compound	symmetry	theory	phononic thermal conductivity κph parallel to the crystallographic a axis at 300 K from the BTE at the r2SCAN level [W/(m K)]	κph(300 K) parallel to b from the Peierls–Boltzmann equation at the r²SCAN level [W/(m K)]	c-axis κ_lat at 300 K from first-principles Boltzmann transport (r²SCAN) [W/(m K)]	mean free path above which phonons carry half of the heat at 300 K (Boltzmann transport, r²SCAN) [nm]	mean κ_lat at 300 K with no phonon–isotope scattering (r2SCAN phonon BTE) [W/(m K)]	four-phonon (4ph) share of scattering among the phonons responsible for heat transport at 300 K from the Peierls–Boltzmann equation in r2SCAN [%]
Cu2CdSiTe2Se2	Fmm2, No. 42	DFT-r2SCAN	3.20	3.35	2.66	106.7	3.11	14.4